Crystal  Symmetry  System  Theory  Remark  Result
a-As27Te73  -  -  r2SCAN with HSE06's shift  a learned potential made the glass  real part of the refractive index at 1550 nm 4.617
Cs4CdZnGe2  C2/m, monoclinic  +1.5% isotropic strain within the (001) plane  r2SCAN  -  conduction-band effective mass 0.52 m_e
Fe2P3O10Cl  Pmn21  -  r2SCAN  -  formation energy -2.05 eV per atom
K3PbIn3Br8  R-3m  -  r2SCAN+rVV10  -  effective mass of electrons in the (001) plane 0.40 m_e; electron effective mass along the c axis 1.1 m_e
CrV2O7  I-4m2, tetragonal  double counting: following, bands: pbesol, kelvin: 600  PBEsol+DMFT at 600 K  -  proportion of states on the magnetic ions at the poorer edge of the DMFT band gap, defined as 0 if the gap is absent or set by a broad band 0.00 %
Be4Te3Se  P-4m2, tetragonal  -  AFQMC on cohesion (against r2SCAN)  -  auxiliary-field quantum Monte Carlo correction to the cohesive energy -0.01 eV per atom
lutetium aluminum garnet  Ia-3d, cubic  -  r2SCAN + SOC  -  valence-band spin splitting 0.00 meV; linear spin-splitting coefficient for holes 0.00 eV Å; conduction-band spin splitting Δc 0.00 meV; SOC-induced spin-splitting parameter α (conduction band) 0.00 eV Å
SrPd5Au7  Imm2, orthorhombic  -  r2SCAN  -  Fermi-level DOS including spin-orbit effects 0.43 per eV per atom
K2LiSbI6  R3, rhombohedral  -  r2SCAN+rVV10  -  V/N 39.6 Å3/atom
Ba2MgPt2Sn3  Cm  -  r2SCAN  -  Fermi-level DOS including spin-orbit effects 0.40 per eV per atom
Mn2Pt5Cu  I4/mmm  -  r2SCAN  -  formation energy -0.50 eV per atom
VPd2  Immm, orthorhombic  -  r2SCAN  -  Fermi-level DOS projected onto V 3d orbitals (per eV per V atom) 1.09; Fermi-level DOS projected onto Pd 4d orbitals (per eV per Pd atom) 0.27